Calculated properties

| formula | symmetry | functional | result |
|---|---|---|---|
| barium arsenide BaAs | Immm, no. 71 | r2SCAN+rVV10 | electron density-of-states effective mass 0.75 m_e; conduction-band effective DOS at room temperature 1.6e+19 cm^-3; energy separation to the next conduction band 0.71 eV; m_h 0.54 m_e; density of states effective mass of holes 0.53 m_e; effective valence band density of states (300 K) 9.6e+18 cm^-3 |
| Tl2Ni(CN)4 | P21/c, no. 14 | r²SCAN | electron density-of-states effective mass 3.4 m_e; conduction-band effective DOS at room temperature 1.6e+20 cm^-3; energy separation to the next conduction band 0.00 eV; m_h 4.1 m_e; density of states effective mass of holes 4.0 m_e; effective valence band density of states (300 K) 2e+20 cm^-3 |
| barium tungsten nitride BaWN3 | C2/m, no. 12 | r²SCAN | electron density-of-states effective mass 5.9 m_e; conduction-band effective DOS at room temperature 3.6e+20 cm^-3; energy separation to the next conduction band 0.68 eV; m_h 2.1 m_e; density of states effective mass of holes 3.6 m_e; effective valence band density of states (300 K) 1.7e+20 cm^-3 |
| cesium bismuth chloride Cs3Bi2Cl9 | P-3m1, no. 164 | r2SCAN+rVV10 | electron density-of-states effective mass 0.75 m_e; conduction-band effective DOS at room temperature 1.6e+19 cm^-3; energy separation to the next conduction band 0.09 eV; m_h 1.4 m_e; density of states effective mass of holes 2.7 m_e; effective valence band density of states (300 K) 1.1e+20 cm^-3 |
| sodium titanium tin chloride NaTiSnCl6 | C2/c, no. 15 | r2SCAN+U+rVV10 | electron density-of-states effective mass 8.5 m_e; conduction-band effective DOS at room temperature 6.3e+20 cm^-3; separation between the lowest conduction band and the next one of the same spin 0.07 eV; m_h 13 m_e; density of states effective mass of holes 9.7 m_e; effective valence band density of states (300 K) 7.6e+20 cm^-3 |
| Rb3Ca(AsO4)2 | C2/m, no. 12 | r²SCAN | electron density-of-states effective mass 3.8 m_e; conduction-band effective DOS at room temperature 1.8e+20 cm^-3; separation between the lowest conduction band and the next one of the same spin 3.94 eV; energy separation to the opposite-spin conduction band minimum 3.53 eV; m_h 4.6 m_e; density of states effective mass of holes 5.8 m_e |
| C18H28F6O6Zn | P-1, no. 2 | r2SCAN+rVV10 | electron density-of-states effective mass 11 m_e; conduction-band effective DOS at room temperature 9.7e+20 cm^-3; energy separation to the next conduction band 0.00 eV; m_h 20 m_e; density of states effective mass of holes 14 m_e; effective valence band density of states (300 K) 1.2e+21 cm^-3 |
| cesium rubidium sodium iodide CsRbNa2I4 | P2/m, no. 10 | r2SCAN+rVV10 | electron density-of-states effective mass 0.33 m_e; conduction-band effective DOS at room temperature 4.7e+18 cm^-3; energy separation to the next conduction band 0.59 eV; m_h 2.7 m_e; density of states effective mass of holes 3.4 m_e; effective valence band density of states (300 K) 1.6e+20 cm^-3 |
| cadmium indium titanium oxide CdIn2TiO6 | R3, no. 146 | r²SCAN | electron density-of-states effective mass 0.36 m_e; conduction-band effective DOS at room temperature 5.5e+18 cm^-3; energy separation to the next conduction band 0.77 eV; m_h 1.8 m_e; density of states effective mass of holes 3.2 m_e; effective valence band density of states (300 K) 1.4e+20 cm^-3 |
| silver indium gallium selenide AgIn4GaSe8 | P-42m, no. 111 | r2SCAN+rVV10 | electron density-of-states effective mass 0.14 m_e; conduction-band effective DOS at room temperature 1.4e+18 cm^-3; energy separation to the next conduction band 1.15 eV; m_h 1.3 m_e; density of states effective mass of holes 4.6 m_e; effective valence band density of states (300 K) 2.5e+20 cm^-3 |
| C13H22O5 | P-1, no. 2 | r2SCAN+rVV10 | electron density-of-states effective mass 12 m_e; conduction-band effective DOS at room temperature 1.1e+21 cm^-3; energy separation to the next conduction band 0.00 eV; m_h 14 m_e; density of states effective mass of holes 9.4 m_e; effective valence band density of states (300 K) 7.2e+20 cm^-3 |
| CsPu(PO4)2 | P-3 | r²SCAN | electron density-of-states effective mass 21 m_e; conduction-band effective DOS at room temperature 2.4e+21 cm^-3; separation between the lowest conduction band and the next one of the same spin 0.30 eV; energy separation to the opposite-spin conduction band minimum 0.46 eV; m_h 5.5 m_e; density of states effective mass of holes 8.8 m_e |
| cesium molybdenum rhenium oxide Cs3MoReO8 | R3m, no. 160 | r²SCAN | electron density-of-states effective mass 20 m_e; conduction-band effective DOS at room temperature 2.2e+21 cm^-3; energy separation to the next conduction band 0.00 eV; m_h 43 m_e; density of states effective mass of holes 36 m_e; effective valence band density of states (300 K) 5.3e+21 cm^-3 |
| cesium erbium sulfide CsErS2 | R-3m, no. 166 | r2SCAN+rVV10 | electron density-of-states effective mass 1.1 m_e; conduction-band effective DOS at room temperature 3e+19 cm^-3; energy separation to the next conduction band 2.01 eV; m_h 0.91 m_e; density of states effective mass of holes 1.9 m_e; effective valence band density of states (300 K) 6.4e+19 cm^-3 |
| LaCuMg2S4 | Cmcm | r²SCAN | electron density-of-states effective mass 0.52 m_e; conduction-band effective DOS at room temperature 9.4e+18 cm^-3; energy separation to the next conduction band 0.33 eV; m_h 1.1 m_e; density of states effective mass of holes 1.1 m_e; effective valence band density of states (300 K) 2.7e+19 cm^-3 |
| sodium thallium selenide NaTlSe | Pnma, no. 62 | r2SCAN+rVV10 | electron density-of-states effective mass 1.2 m_e; conduction-band effective DOS at room temperature 3.5e+19 cm^-3; energy separation to the next conduction band 0.00 eV; m_h 0.62 m_e; density of states effective mass of holes 1.0 m_e; effective valence band density of states (300 K) 2.6e+19 cm^-3 |